Simulation summary

Q: What does r²SCAN give for monoclinic Na2CO3?
A: The unit cell volume (24 atoms) is 269.5 Å³.

Task: estimate the r²SCAN result for orthorhombic Ti3GaB4 (Pmmm).
Answer: cell volume V 81.28 Å³ and number of formula units Z 1

Task: estimate the HSE result for orthorhombic ZnGeN2 (Pmc2_1).
Answer: unit cell volume 90.72 Å³ and number of formula units Z 2

Task: estimate the HSE result for Ti2AuNi3Al2 (P-4m2).
Answer: volume of the conventional unit cell (8 atoms) 108.0 Å³

Q: What does r2SCAN+rVV10 give for AgO (Fm-3m)?
A: The unit cell volume (8 atoms) is 96.88 Å³.

Task: estimate the PET-MAD-S 1.6 (machine-learned potential) result for In4Ga2N3As3 (Cm).
Answer: unit cell volume (24 atoms) 468.3 Å³ and volume per atom 19.51 Å³

Task: estimate the DFT-LDA result for monoclinic Zr4Ta2C5 (C2/m).
Answer: conventional cell volume (22 atoms) 284.7 Å³ and volume per atom 12.94 Å³

Q: What does r²SCAN give for monoclinic Mg2Al3GaGe2N8 (Cm)?
A: The volume of the unit cell (32 atoms) is 360.3 Å³.

Task: estimate the r2SCAN+rVV10 result for monoclinic Fe7Ge (C2/m).
Answer: volume of the conventional unit cell 188.5 Å³ and number of formula units Z 2

Q: What does r²SCAN give for RbReO4 (P21/c)?
A: The volume of the conventional unit cell (Z = 4) is 474.7 Å³.

Task: estimate the r2SCAN+rVV10 result for Sc2O2Se (I4/mmm).
Answer: unit cell volume 146.0 Å³ and number of atoms in the cell 10

Q: What does r2SCAN+D4 give for tetragonal HgMoO4 (I4_1/amd)?
A: The unit-cell volume (24 atoms) is 354.7 Å³.